Simulation summary

[rVV10] TaVCN [Pmm2]: total spin moment per formula unit = 0.10 μB